Calculated properties

RuGa2 (I4/mmm) by PET-OMAD-S (machine-learned potential) (remark: without LO-TO splitting) -> highest zone-center phonon frequency 239 cm-1
C8H22N2O20 (P-1), at 3 GPa by r2SCAN+D3(BJ) (remark: doubtful) -> hole mass (harmonic mean over directions) 2.528 m_e
Cd2Zn4S3Se3 (P3m1) by PBEsol -> hole mass (harmonic mean over directions) 0.316 m_e, shear modulus (Hill average) 24.40 GPa, Young's modulus (Hill average) 64.97 GPa, elastic constant C11 95.24 GPa, elastic constant C12 47.77 GPa
PrNi<sub>4</sub>Cd (F-43m, #216) by r²SCAN -> volume 14.9 Å³/atom
Hf<sub>3</sub>O (P6<sub>3</sub>22, #182) by r²SCAN -> interband ε2 (0.5 eV) 38, interband ε2 (0.75 eV) 28, interband ε2 (1 eV) 24, interband ε2 (1.25 eV) 26, interband ε2 (1.5 eV) 23, interband ε2 (2 eV) 17
L12-ordered Fe<sub>3</sub>Pt by WC -> density of states within about 0.2 eV of the Fermi level 1.185 states/eV per atom, mean Fermi velocity 2.915 10⁵ m/s, spin polarisation near the Fermi level -31.89 %, largest spin moment on one atom 2.580 μB; vs measured: ordered moment 2.7 μB (ordered fcc, for Fe)
Zr<sub>4</sub>Rh (Cc, #9) by r²SCAN -> plasma frequency 2.52 eV, rms Fermi velocity 2.34 ×10⁵ m/s, resistivity times mean free path 19.6 ×10⁻¹⁶ Ω m², lowest plasma frequency 2.14 eV, highest plasma frequency 2.89 eV, resistivity times mean free path along best axis 15.7 ×10⁻¹⁶ Ω m²
Ag<sub>3</sub>TaTe<sub>4</sub> (P-43m, #215), temperature: 300 K by r2SCAN+rVV10 -> cubic forces at classical thermal displacements percent of harmonic 21, four phonon percent of heat carrying phonons scattering 28, tunnelling percent of conductivity 2
CuGaTe<sub>2</sub> (P3m1, #156) by PBEsol (remark: doubtful: the average over energy may be far from the value at the Fermi level itself, and can even change the other way) -> density of states within about 0.4 eV of the Fermi level 0.260 states/eV per atom
Ca(IO<sub>3</sub>)<sub>2</sub>·H<sub>2</sub>O (P2<sub>1</sub>/c, #14) by r²SCAN -> electron density of states mass 5.0 m_e, effective density of conduction states at 300 K 2.8e+20 per cm³, distance to the next conduction band 0.00 eV, hole mass 2.8 m_e, hole density of states mass 5.8 m_e, effective density of valence states at 300 K 3.5e+20 per cm³
RbNaInBr<sub>3</sub> (P2<sub>1</sub>/m, #11) by r2SCAN+rVV10 -> hole mass (along b) 6.2 m_e, hole mass (at 5° from the normal to the bc plane) 19 m_e
MgIn2Sn5 (Imm2) by r²SCAN -> states at the Fermi level 0.50 per eV per atom
ordered HgSn<sub>0.5</sub>Si<sub>0.5</sub>P<sub>2</sub> (I-4, #82) by r²SCAN -> hole mass (in the ab plane) 0.54 m_e, hole mass (along c) 0.41 m_e
SrSbAsO<sub>6</sub> (P312, #149) by r²SCAN (remark: signs depend on the cell's orientation) -> piezoelectric strain coefficient (d14) -2.6 pC/N, piezoelectric strain coefficient (d22) 1.9 pC/N
GaAlSn (P2<sub>1</sub>/m, #11) by r²SCAN -> states at the Fermi level 0.40 per eV per atom
Cu<sub>3</sub>SbTe<sub>4</sub> (Fmm2, #42), I-42m-ordered by PBEsol -> volume 27.2 Å³/atom
Zr<sub>2</sub>Ni<sub>5</sub>Ir (Pbam, #55) by r²SCAN -> field gradient Vzz (Zr) 0.98 ×10²¹ V/m², field gradient's asymmetry (Zr) 0.51, quadrupole coupling size (Zr) 4.19 MHz, highest NQR line (Zr) 1.20 MHz
spinel ZnSc<sub>2</sub>O<sub>4</sub>, substitutional Co impurity at the Zn site by r2SCAN with HSE06 band edges (remark: further charges may be stable) -> transition level above valence band (+2/+1) 0.99 eV, transition level below conduction band (+2/+1) 3.89 eV, transition level above valence band (+1/0) 1.78 eV, transition level below conduction band (+1/0) 3.10 eV, transition level above valence band (0/-1) 4.78 eV, transition level below conduction band (0/-1) 0.10 eV
PbGaF<sub>5</sub> (C2/c, #15) by r2SCAN shifted to the HSE06 gap+SOC -> onset of direct absorption at 1 per μm 6.11 eV, calculated onset above band gap 0.20 eV, onset of direct absorption at 10 per μm 6.24 eV, direct absorption at 589 nm 0.00 per μm, efficiency of an ideal solar cell 0.5 μm thick by direct absorption 0.0 %
RbSbS2 (P-1) by r2SCAN+rVV10 -> nearest neighbours (Sb–S) 2.40 Å, nearest neighbours (Rb–S) 3.26 Å
KSc2F7 (Cmmm), interstitial K by r2SCAN with HSE06 band edges (remark: further charges may be stable) -> unpaired electrons (charge +1) 0.00, unpaired electrons (charge 0) 1
SbAs<sub>2</sub> (C2/m, #12) by r2SCAN+rVV10 -> interband ε2 (0.5 eV) 9.5, interband ε2 (0.75 eV) 10, interband ε2 (1 eV) 8.6, interband ε2 (1.25 eV) 7.8, interband ε2 (1.5 eV) 8.3, interband ε2 (2 eV) 10
CaLaInSn (F-43m, #216) by LDA (VWN) -> density of states within about 0.2 eV of the Fermi level 0.660 states/eV per atom, mean Fermi velocity 5.844 10⁵ m/s
3C-AlN, substitutional C impurity at the N site, growth conditions most conducive to defect formation by r2SCAN with HSE06 band edges -> formation energy with Fermi level in mid gap 2.06 eV
Li<sub>3</sub>B<sub>5</sub>O<sub>8</sub>(OH)<sub>2</sub> (P4<sub>1</sub>2<sub>1</sub>2, #92) by r²SCAN -> electrons per atom (filled shells, H 1s) 0.4, band centre from the valence band top (filled shells, H 1s) -5.98 eV, electrons per atom (filled shells, B 2p) 1.1, band centre from the valence band top (filled shells, B 2p) -5.04 eV, electrons per atom (filled shells, O 2p) 5.0, band centre from the valence band top (filled shells, O 2p) -2.94 eV
Ba<sub>3</sub>Au<sub>4</sub>Al<sub>2</sub> (C2/m, #12) by r²SCAN -> reflectance (450 nm) 44 %, reflectance (550 nm) 50 %, reflectance (633 nm) 54 %, reflectance (650 nm) 56 %
Zr<sub>2</sub>(BO<sub>4</sub>)(AsO<sub>4</sub>) (I-4m2, #119) by r²SCAN -> volume 10.7 Å³/atom
Sr2RhAgN (P4/mmm) by r²SCAN -> shear modulus 35.6 GPa, Young's modulus 91.2 GPa, Poisson ratio 0.28, density 5.97 g/cm³, hydrostatic bulk modulus 62.1 GPa, universal anisotropy index 1.9
KFeAs<sub>2</sub>O<sub>7</sub> (P-1, #2) by r2SCAN+U -> electron mass (along [1−10]) 7.9 m_e
Sc2O3, C migration by the interstitial mechanism, bixbyite, charge -2 by CCSD(T) embedded in RPA+ (remark: this method missed its lab check) -> migration barrier (in all three dimensions) 1.78 eV
HgMoN2 (#186) by PET-OMat-S (machine-learned potential) -> lowest optical phonon at the zone centre (negative if imaginary) -51.76 cm⁻¹
PtSi(101)/Ba<sub>2</sub>ZrS<sub>4</sub>(110) interface by r2SCAN+rVV10 -> shortest distance across 2.26 Å, interface dipole 0.578 eV